The Li_Hg defect in Cu2HgSiTe2S2 (space group C2) was studied in DFT-HSE06, where its trap level Et − Ev (−1/0) equals 0.02 eV and its trap depth Ec − Et (−1/0) equals 0.99 eV.